Simulation summary

| formula | symmetry | theory | Nb 4d electron count per atom (filled states) | DOS-weighted average of E − EF over occupied Nb 4d states [eV] | Fe 3d electron count per atom (filled states) | DOS-weighted average of E − EF over occupied Fe 3d states [eV] | Ge 4s electron count per atom (filled states) | DOS-weighted average of E − EF over occupied Ge 4s states [eV] |
|---|---|---|---|---|---|---|---|---|
| Nb₂Fe₃Ge | R3̄m, rhombohedral | r2SCAN meta-GGA | 4.4 | -2.19 | 6.7 | -2.70 | 1.3 | -9.93 |